Formula & Symmetry & Functional & Result \\
\hline
ordered Mg0.25Zn0.75O & Cm & r2SCAN+rVV10 & largest acousto-optic figure of merit for longitudinal sound 0.89 10⁻¹⁵ s³/kg; largest Brillouin figure n⁷p²/ρv 18.5 10⁻⁹ m² s/kg; change of the mean refractive index with pressure -2.15 10⁻³ per GPa; largest stress-optic coefficient 4.80 per TPa \\
Ca3SiO4I2 & P-1 & r2SCAN+rVV10 & largest acousto-optic figure of merit for longitudinal sound 16.61 10⁻¹⁵ s³/kg; largest Brillouin figure n⁷p²/ρv 296 10⁻⁹ m² s/kg \\
Nd2(CN2)NCl & Cmmm & r2SCAN+rVV10 & largest acousto-optic figure of merit for longitudinal sound 6.46 10⁻¹⁵ s³/kg; largest Brillouin figure n⁷p²/ρv 525.3 10⁻⁹ m² s/kg; change of the mean refractive index with pressure 7.54 10⁻³ per GPa; largest stress-optic coefficient 41.9 per TPa \\